First-principles data

| Crystal | Space group | System | Method | Remark | Result |
|---|---|---|---|---|---|
| CuCo3(PO4)4 | Pm | at 300 K | r2SCAN+U | - | single-grain lattice thermal conductivity κ_l (a axis, 100 nm grain) 2.0 W m-1 K-1; lattice thermal conductivity along the b axis within a single 100 nm grain 4.0 W m-1 K-1; lattice thermal conductivity along the c axis within a single 100 nm grain 2.3 W m-1 K-1 |
| hollandite TiO2 | I4/m | - | r2SCAN | - | minimum optical phonon frequency ω_min at the Γ point (imaginary modes negative) 93.74 cm^-1 |
| K3OCl | Pnma | - | r2SCAN+rVV10 | without LO-TO splitting | highest phonon wavenumber at q = 0 (without LO–TO splitting) 340 cm^-1 |
| Fm-3m Ir(110) on Fm-3m Fe3Si(110) | - | - | r2SCAN+rVV10 | - | separation work 5.29 J m⁻²; shortest interatomic distance across the interface 2.50 angstrom; contact potential difference V_CPD 0.0866 eV |
| Sc5PdSn4 | P4/mmm | - | HISS | - | D(E) averaged from about 0.2 eV below to about 0.2 eV above E_F 0.667 states/eV per atom |
| chalcopyrite AgAlS2 | - | substitutional sodium impurity at the silver site (Na_{Ag}), 1 in 10 | HSE06 | - | unit-cell parameter a 5.776 angstrom; c 10.33 angstrom; average of the 4 shortest interatomic distances from the doping site 2.667 angstrom; change in average atomic volume 0.654 % |
| SrRhZn11 | C2/m | - | r2SCAN | - | width of the hyperbolic region 0.00 eV; mean imaginary part of the interband dielectric function from 800 to 2500 nm 59 |
| TiV2N | P4/nmm | - | r2SCAN | - | resistivity–mean free path product along the worst axis 28.0 ×10⁻¹⁶ Ω m² |